When GeOs4Te7 (R3, rhombohedral) is calculated with r2SCAN meta-GGA, the total magnetic moment is 0.00 μB/formula unit.
When InN (F-43m) is calculated with r²SCANh, the total magnetic moment is 0.00 μB/formula unit.
When SnNbF6 (Immm, orthorhombic) is calculated with r²SCAN+rVV10, the total magnetic moment is 0.00 μB/formula unit.
When In3GaP4 (I-42m, tetragonal) is calculated with r²SCAN+rVV10, the total magnetic moment is 0.00 μB/formula unit.